* Ta4Ir5In [No. 47]: r2SCAN energy above the convex hull 61 meV atom⁻¹, cohesion energy 7.54 eV/atom, total DOS at the Fermi energy 0.67 per eV per atom, bare linear specific-heat coefficient γb 15.9 mJ/(mol K²), theoretical density 18.61 g/cm³, ΔHf (incl. SOC) -0.551 eV/atom